Computed values

hexagonal Y8Pd (#189) | MACE-MPA-0 (machine-learned potential) | unit-cell volume (Z = 1) 272.4 Å³